Calculated properties

Al2SrTe2Se2 (space group Cccm) by r2SCAN+rVV10 → vibrational entropy S_vib at T = 50 K 44.1 J/(mol K), vibrational entropy S_vib at T = 100 K 108.5 J/(mol K), vibrational entropy S_vib at T = 200 K 201.6 J/(mol K), vibrational entropy S_vib at T = 298 K 263.9 J/(mol K), vibrational entropy S_vib at T = 600 K 381.5 J/(mol K), vibrational entropy S_vib at T = 1000 K 469.7 J/(mol K)
Ga6PdCa (space group P4/mmm) by DFT-r2SCAN → convex hull distance ΔE_hull 0.0 meV/atom, cohesive energy per atom 3.35 eV/atom, N(EF) 0.26 per eV per atom, unrenormalised electronic heat capacity coefficient 4.96 mJ/(mol K²), mass per unit volume 6.25 g cm⁻³
InSr4P (space group C2/c) by DFT-r2SCAN → convex hull distance ΔE_hull 60 meV/atom, cohesive energy per atom 2.86 eV/atom, N(EF) 0.22 per eV per atom, unrenormalised electronic heat capacity coefficient 3.06 mJ/(mol K²), mass per unit volume 3.61 g cm⁻³
trippkeite copper(II) metaarsenite (CuAs2O4) by DFT-r2SCAN → static-lattice bulk modulus 30 GPa, Cp(300 K) 137.2 J/(mol K), mass-specific heat capacity at room temperature 0.495 J/g·K